At the PET-OMat-S (machine-learned potential) level, ZrTiGe2O8 in Immm (at 10 GPa) shows a volume of 10 Å³/atom.

According to r²SCAN, tetragonal Ga$_2$RuSc$_3$ in P4/mmm, tetragonal (remark: metallic, and in good metals electrons carry most of the heat) has a bulk modulus divided by modulus of rigidity of 1.69, a longitudinal sound velocity of 5.65 km s⁻¹, a speed of sound (transverse waves) of 3.25 km s⁻¹, an average elastic wave velocity v$_m$ of 3.61 km s⁻¹, a Debye temperature θ$_D$ of 411 K and a minimum lattice thermal conductivity of 0.99 W/m·K.

At the r²SCAN level, trigonal LuLiTe$_2$ in P3m1, trigonal shows an electron band mass of 0.57 m_0.

At the r²SCAN level, the (001) surface of orthorhombic CuHfSi in Pnma, orthorhombic (outermost layer Cu, subsurface Si) shows a surface formation energy of 2.1 J m-2.

According to GGA-PBEsol, monoclinic Al$_8$Ni$_4$CuCo in P2/m, monoclinic has a mean density of states in a window of roughly ±0.4 eV centred on E$_F$ of 0.332 states/eV per atom.

At the r²SCAN level, NiPtSi in Pnma shows a total DOS at the Fermi energy calculated with SOC of 0.53 per eV per atom and a cohesive energy E$_c$ including the spin-orbit interaction of 5.36 eV atom⁻¹.

At the r²SCAN level, Ba2MgIn3Sn4 in P-4m2 shows a formation enthalpy of -0.5 eV atom⁻¹.

According to r²SCAN, orthorhombic ZnCo$_2$Mn in Imm2, orthorhombic has an unscreened free-carrier plasma energy ħω_p of 5.61 eV, a lowest unscreened intraband plasma energy over electric-field directions of 5.39 eV, a ħω of the lowest plasmon of 15.16 eV, a plasmonic figure of merit −ε′/ε″ at 633 nm of 0.05, a total solar absorptance of an opaque surface of 42 % and a daylight transmission at 10 nm thickness of 30 %.

At the r²SCAN level, monoclinic GaCaF$_5$ in C2/c, monoclinic shows an electronic dielectric constant of 2.06, an ε$_{ion}$ of 4.30, a refractive index of 1.43, a linear birefringence of 0.005, a R (below E$_g$) of 0.032 and an electronic polarisability of 6.08 Å³ per formula unit.

According to r2SCAN+SOC, tetragonal Pt$_8$Rh in I4/mmm, tetragonal (+1.5% strain applied along the [001] axis) has a mean density of states in a window of roughly ±0.2 eV centred on E$_F$ of 1.664 states/eV per atom, a strain-induced change in total energy of 1.840 meV/atom and a σ$_{uniaxial}$ (tensile > 0) of 2.509 GPa.

According to PET-OMAD-S (machine-learned potential), ZrAl2Ge in I4/mmm has a c$_{44}$ of 59.56 GPa, a Hill-averaged Poisson ratio of 0.234, a longitudinal sound velocity v$_l$ (polycrystalline) of 6.077 km s⁻¹, a polycrystalline shear wave velocity of 3.580 km s⁻¹ and a θ$_D$ from elastic constants of 458.8 K.

At the HSE level, monoclinic NbCoTe$_2$ in P2$_1$/c, monoclinic shows a calculated direct band gap of 0.33 eV.

At the r²SCAN level, V12MnSn3 in Pmmm shows a 3d-projected local density of states at the Fermi level per eV per vanadium atom of 0.96, a 3d-projected local density of states at the Fermi level per eV per manganese atom of 0.46, a 5s-projected local density of states at the Fermi level per eV per tin atom of 0.013 and a 5p-projected local density of states at the Fermi level per eV per tin atom of 0.10.

At the HSE level, the (100) surface of Al2BP2As in I-4m2 (3.6 Å film) shows an E$_{vac}$ − E$_{VBM}$ of 5.6 eV.

According to HSEsol, Zn4TeSe3 in R3m has an ε$_s$ of 9.

At the r²SCAN level, tetragonal Pt$_6$PdRh in P4/mmm, tetragonal shows a calculated energy gap including spin-orbit interaction of 0.00 eV.

At the GGA-PBEsol level, tetragonal AgNi$_3$Co$_2$ in P4/mmm, tetragonal (-0.75% isotropic strain within the (001) plane) shows a volume of 11 Å³/atom.

According to r²SCAN, the 119Sn nuclear gamma resonance (NGR) spectrum of tetragonal Sn$_4$Ag$_3$CuLa$_2$ in P$\bar{4}$m2, tetragonal has a mean isomer shift δ with respect to CaSnO$_3$ or SnO$_2$ of 1.93 mm/s.

At the HSE level, cubic Bi$_3$La$_3$O$_{11}$ in Pn$\bar{3}$, cubic shows a mass density of 7.99 g/cm^3 and an energy above the convex hull of competing phases of 141 meV/atom.

At the r²SCAN level, Sc4B2SbTe in P-6m2 shows a volume of 20 Å³/atom.

At the r²SCAN level, Ni5AuGa4 in P4/mmm shows a R(450 nm) of 43 %, a R(550 nm) of 48 %, a R(633 nm) of 56 % and a R(650 nm) of 58 %.

At the r2SCAN+rVV10 level, amorphous Si54Al24Y22 oxynitride with 18% N (remark: a learned potential made the glass) shows a harmonic phonon specific heat at 100 K of 0.218 kJ/(kg K), a harmonic phonon specific heat at 150 K of 0.350 kJ/(kg K), a harmonic phonon specific heat at 200 K of 0.460 kJ/(kg K), a harmonic phonon specific heat at 250 K of 0.551 kJ/(kg K), a harmonic phonon specific heat at 300 K of 0.625 kJ/(kg K) and a harmonic phonon specific heat at 400 K of 0.732 kJ/(kg K).

At the r2SCAN+rVV10 level, mixed-valence perovskite AuCsI$_3$ shows a mean force-constant self-term for Cs of 12 N/m, a mean force-constant self-term for Au of 126 N/m and a mean force-constant self-term for I of 56 N/m.

At the r²SCAN level, tetragonal lanthanum arsenate in I4$_1$/a, tetragonal (P = 1.5 GPa) shows a lowest zone-centre optic mode frequency (negative when imaginary) of 112.8 cm^-1, a ⟨ε$_∞$⟩ of 3.735, a polarization-averaged long-wavelength refractive index of 1.933 and a birefringence (n$_e$ − n$_o$) of -0.014.

According to r²SCAN, triclinic RhKAs$_2$O$_7$ in P$\bar{1}$, triclinic has an average Bader volume per K atom of 20.2 Å^3, an average Bader volume per Rh atom of 11.7 Å^3, an average Bader volume per As atom of 8.1 Å^3 and an average Bader volume per O atom of 15.0 Å^3.

At the r²SCAN level, orthorhombic Ni$_2$MgY in Amm2, orthorhombic shows a plasma frequency of 3.51 eV, a Fermi-surface rms average of v$_F$ of 3.82 ×10⁵ m/s, a ρλ of 16.6 ×10⁻¹⁶ Ω m², a smallest intraband plasma frequency of 2.51 eV, a largest principal plasma frequency of 3.99 eV and a product of resistivity and electron mean free path along the most favourable axis of 12.0 ×10⁻¹⁶ Ω m².

According to r²SCAN, the (011) surface of orthorhombic-I zirconium dioxide in Pbca, orthorhombic (outermost layer Zr, subsurface 2 O, from the bulk band edges) has an E$_{vac}$ − E$_{VBM}$ of 6.5 eV.

At the r²SCAN level, GaAl6BN8 in F-43m (at 6 GPa) shows a lowest zone-centre optic mode frequency (negative when imaginary) of 200.3 cm^-1, a directionally averaged lattice thermal conductivity κ$_L$ at 300 K of 45.69 W/m·K and an average κ$_L$ at 300 K (isotopically pure) of 47.01 W/m·K.

According to r2SCAN+rVV10, zinc-blende cadmium telluride has a highest piezoelectric coupling k² for thickness-longitudinal vibration of 0.2 %, a d$_{33}$,max of 2.6 pC/N, a piezoelectric coefficient e$_{33}$ along the direction of its maximum of 0.10 C/m², a largest thin-film transverse piezoelectric coefficient e31,f of 0.09 C/m², a highest longitudinal piezoelectric g constant of 28.0 mV m/N and a maximum piezoelectric energy-harvesting FOM (e$_{31}$,f)²/(ε_0ε_r) of 0.1 GPa.

At the r2SCAN shifted to the HSE06 gap + SOC level, AlBi₃O₆ in Cmc2₁ shows a refractive index in the long-wavelength limit of 2.39, an electronic dielectric constant of 5.71, an index of refraction at 589 nm of 2.53, a birefringence in the long-wavelength limit of 0.034, a Δn at 589 nm of 0.039 and a reciprocal dispersive power of 12.

At the r²SCAN level, triclinic ZnCsBP$_2$O$_8$ in P$\bar{1}$, triclinic shows an electron band mass of 0.57 m_0.

At the r2SCAN with HSE06 band edges level, N substituting for Se in cubic ordered ZnTe$_{0.125}$Se$_{0.875}$ in F$\bar{4}$3m, cubic (24g site at (0.5, 0.25, 0.25)) shows a (0/−) charge transition level above the VBM of 0.10 eV and a (0/−) charge transition level below the CBM of 2.02 eV.